Ga2CrS4 in #2 was studied in r²SCAN+rVV10 shifted to the HSE06 gap, where its calculated onset–gap separation (E_onset − E_gap) equals 0.02 eV, its energy at which direct absorption first reaches 10 per micrometre equals 1.32 eV, its direct absorption coefficient at 589 nm equals 13 per μm and its theoretical maximum power conversion efficiency of a 0.5 μm thick solar cell from direct absorption equals 28.3 %.